Simulation summary

C13H13NOS (space group No. 7) by r2SCAN+rVV10 => electron effective mass along b 0.95 mₑ, effective electron mass at 2° to the c direction 3.6 mₑ, effective mass of conduction electrons along a direction inclined 2° to the reciprocal lattice vector a* 38 mₑ
LaCu2AlS4 (space group I222) by r²SCAN => electron effective mass along a 0.64 mₑ, electron effective mass along b 0.94 mₑ, conduction-band effective mass along c 2.0 mₑ
MnO7P2 (space group No. 2) by r2SCAN+U => effective electron mass at 10° to the c direction 3.0 mₑ, effective mass of electrons at an angle of 26° to the crystallographic a axis 12 mₑ, effective mass m_n* for electrons 24° away from [1−10] 14 mₑ
Ac2CdMnO6 (space group No. 12) by r2SCAN+U => effective mass of electrons at an angle of 5° to the crystallographic a axis 0.94 mₑ, effective mass of electrons at an angle of 5° to the normal of the ab plane 1.1 mₑ, electron effective mass along b 1.1 mₑ
VTc2O9 (space group Cmc21) by r2SCAN+rVV10 => electron effective mass along a 0.95 mₑ, conduction-band effective mass along c 4.3 mₑ, electron effective mass along b 15 mₑ
As2Fe2H2O10Pb (space group No. 12) by r2SCAN+U => electron effective mass along a 7.2 mₑ
LaCuZnFeO6 (space group Pc) by r2SCAN+U => effective mass m_n* for electrons 18° away from [101] 0.97 mₑ, electron effective mass along b 1.5 mₑ, effective mass m_n* for electrons 18° away from [10−1] 2.2 mₑ
O18SrV13 (space group No. 1) by r2SCAN+U => conduction-band effective mass along c 5.4 mₑ
r-BN by r2SCAN+rVV10 => electron effective mass in the ab plane 0.43 mₑ, conduction-band effective mass along c 0.77 mₑ
Li3Tl(NO3)4 (space group R32) by r²SCAN => electron effective mass in the ab plane 7.4 mₑ, conduction-band effective mass along c 12 mₑ
O12Pb4TiZr3 (space group No. 1) by r²SCAN => effective mass of conduction electrons along a direction inclined 13° to the reciprocal lattice vector a* 1.2 mₑ, conduction-band effective mass at 12° to the b direction 3.0 mₑ, effective mass of electrons at an angle of 7° to the normal of the ab plane 9.8 mₑ
AcAg2BS4 (space group I222) by r²SCAN => conduction-band effective mass along c 0.41 mₑ, electron effective mass along a 0.67 mₑ, electron effective mass along b 0.77 mₑ
I3OW (space group No. 136) by r2SCAN+U+rVV10 => conduction-band effective mass along c 0.31 mₑ
AgF12P2 (space group No. 2) by r2SCAN+rVV10 => conduction-band effective mass at 5° to the b direction 14 mₑ
Er3HoS8Tl4 (space group No. 166) by r2SCAN+rVV10 => electron effective mass in the ab plane 1.1 mₑ, conduction-band effective mass along c 0.68 mₑ
CrF4Sb (space group No. 31) by r2SCAN+U => conduction-band effective mass along c 0.95 mₑ, electron effective mass along a 7.3 mₑ, electron effective mass along b 9.5 mₑ